Simulation summary

When Mn₆RuRh [P4/mmm, tetragonal] is calculated with r2SCAN meta-GGA, the ε″ (interband, 0.5 eV) is 32, the ε″ (interband, 0.75 eV) is 25, the ε″ (interband, 1 eV) is 30, the ε″ (interband, 1.25 eV) is 39, the ε″ (interband, 1.5 eV) is 35 and the ε″ (interband, 2 eV) is 27.